Computed values

NiPS3 (space group C2/m) | PBE+D3 (remark: D3 may have made this false; in its own antiferromagnetic order) | total magnetic moment per atom: 0.00 μ_B/atom
ReN2 (space group P-6m2) | r²SCAN | computed band gap: 0.00 eV